First-principles data

## rhombohedral CdS (space group R3m, no. 160)
r2SCAN results
n (E ⊥ c): 2.325
n_c: 2.335
experiment: CdS (P63mc): refractive index = 2.46 (single crystal, in the basal plane); CdS (phase not stated): refractive index = 2.34 (single crystal, at 225.4 nm, along c, uniaxial (hexagonal) crystal)